DFT results

At the r²SCAN level, orthorhombic PaInCoS3 in Cmcm shows an electrons per atom (filled shells, Co 3d) of 7.7, a band centre from the Fermi level (filled shells, Co 3d) of -2.39 eV, an electrons per atom (filled shells, In 5s) of 1.9, a band centre from the Fermi level (filled shells, In 5s) of -3.77 eV, an electrons per atom (filled shells, In 5p) of 0.9 and an electrons per atom (filled shells, Pa 6d) of 2.9.
According to r²SCAN, orthorhombic Al5ZnFe4 in Pmmm has an electrons per atom (filled shells, Fe 3d) of 6.9, a band centre from the Fermi level (filled shells, Fe 3d) of -2.38 eV, an electrons per atom (filled shells, Zn 3d) of 9.9, a band centre from the Fermi level (filled shells, Zn 3d) of -8.28 eV, an electrons per atom (filled shells, Al 3p) of 2.5 and a band centre from the Fermi level (filled shells, Al 3p) of -4.27 eV.
At the r²SCAN level, tetragonal PdNi2MnN in P4/mmm shows an electrons per atom (filled shells, N 2p) of 4.4 and a band centre from the Fermi level (filled shells, N 2p) of -6.12 eV.
According to r²SCAN, KNa2PbF8 in P2/m has an electrons per atom (filled shells, K 3p) of 6.0, a band centre from the valence band top (filled shells, K 3p) of -9.14 eV, an electrons per atom (filled shells, Pb 6s) of 0.8, a band centre from the valence band top (filled shells, Pb 6s) of -5.69 eV, an electrons per atom (filled shells, Pb 6p) of 0.7 and a band centre from the valence band top (filled shells, Pb 6p) of -2.52 eV.
According to r²SCAN, o-Cu5CsS3 has an electrons per atom (filled shells, Cs 5p) of 6.0, a band centre from the valence band top (filled shells, Cs 5p) of -9.48 eV, an electrons per atom (filled shells, Cu 3d) of 9.8, a band centre from the valence band top (filled shells, Cu 3d) of -2.80 eV, an electrons per atom (filled shells, S 3p) of 5.0 and a band centre from the valence band top (filled shells, S 3p) of -4.32 eV.
At the r2SCAN+rVV10 level, triclinic C28H28Cl2Sn2 in P-1 shows an electrons per atom (filled shells, Cl 3p) of 5.5 and a band centre from the valence band top (filled shells, Cl 3p) of -1.92 eV.
According to r2SCAN+rVV10, monoclinic Sc2Gd2BI5 in C2/m has an electrons per atom (filled shells, Gd 5d) of 2.1, a band centre from the valence band top (filled shells, Gd 5d) of -2.81 eV, an electrons per atom (filled shells, Gd 4f) of 7.0, a band centre from the valence band top (filled shells, Gd 4f) of -5.48 eV, an electrons per atom (filled shells, Sc 3d) of 1.8 and a band centre from the valence band top (filled shells, Sc 3d) of -2.39 eV.
At the r²SCAN level, monoclinic Sr2PtCmO6 in P2_1/c shows an electrons per atom (filled shells, Pt 5d) of 7.4, a band centre from the Fermi level (filled shells, Pt 5d) of -4.19 eV, an electrons per atom (filled shells, Cm 6d) of 1.4, a band centre from the Fermi level (filled shells, Cm 6d) of -3.45 eV, an electrons per atom (filled shells, Cm 5f) of 7.0 and a band centre from the Fermi level (filled shells, Cm 5f) of -1.62 eV.
According to r²SCAN, orthorhombic CuPtIrZr in Pmmm has an electrons per atom (filled shells, Cu 3d) of 9.7 and a band centre from the Fermi level (filled shells, Cu 3d) of -3.43 eV.
At the r2SCAN+rVV10 level, monoclinic C10H12N2O5 in P2_1 shows an electrons per atom (filled shells, N 2p) of 3.5 and a band centre from the valence band top (filled shells, N 2p) of -4.65 eV.
According to r2SCAN+rVV10, monoclinic C2H6O6P2Pu in P2_1/c has an electrons per atom (filled shells, C 2p) of 3.6, a band centre from the valence band top (filled shells, C 2p) of -4.41 eV, an electrons per atom (filled shells, P 3p) of 1.1, a band centre from the valence band top (filled shells, P 3p) of -5.47 eV, an electrons per atom (filled shells, O 2p) of 4.9 and a band centre from the valence band top (filled shells, O 2p) of -3.27 eV.
According to r²SCAN, cubic SnFe4V in F-43m has an electrons per atom (filled shells, V 3d) of 3.9, a band centre from the Fermi level (filled shells, V 3d) of -2.02 eV, an electrons per atom (filled shells, Fe 3d) of 6.7, a band centre from the Fermi level (filled shells, Fe 3d) of -2.76 eV, an electrons per atom (filled shells, Sn 5s) of 1.4 and a band centre from the Fermi level (filled shells, Sn 5s) of -8.63 eV.
At the r²SCAN level, monoclinic PtAc3O6 in P2/m shows an electrons per atom (filled shells, Pt 5d) of 7.9, a band centre from the valence band top (filled shells, Pt 5d) of -2.84 eV, an electrons per atom (filled shells, Ac 6d) of 1.1, a band centre from the valence band top (filled shells, Ac 6d) of -2.72 eV, an electrons per atom (filled shells, Ac 5f) of 0.4 and a band centre from the valence band top (filled shells, Ac 5f) of -2.13 eV.
At the r²SCAN level, tetragonal Ca3Ba4 in I4/mmm shows an electrons per atom (filled shells, Ba 5p) of 6.0 and a band centre from the Fermi level (filled shells, Ba 5p) of -14.55 eV.
According to r2SCAN+rVV10, triclinic PbCs2O2 in P-1 has an electrons per atom (filled shells, O 2p) of 5.1 and a band centre from the valence band top (filled shells, O 2p) of -1.45 eV.
At the r2SCAN+rVV10 level, triclinic NiDy6Cl10 in P-1 shows an electrons per atom (filled shells, Dy 5d) of 1.8, a band centre from the valence band top (filled shells, Dy 5d) of -3.15 eV, an electrons per atom (filled shells, Ni 3d) of 8.6, a band centre from the valence band top (filled shells, Ni 3d) of -2.62 eV, an electrons per atom (filled shells, Cl 3p) of 5.4 and a band centre from the valence band top (filled shells, Cl 3p) of -5.84 eV.